r2SCAN with HSE06 band edges gives a vacancy on the yttrium sublattice in YP₅O₁₄ (space group C2/c) (4e site (0, 0.47, 0.25)) a zero phonon line (electron capture at charge -2) of 3.24 eV, a relaxation energy (electron capture at charge -2) of 1.49 eV, a mean phonon energy (electron capture at charge -2) of 99 meV, a lower bound on the Huang Rhys factor (electron capture at charge -2) of 15.1, a classical barrier to nonradiative capture (electron capture at charge -2) of 0.51 eV and an emission peak if radiative (electron capture at charge -2) of 1.75 eV.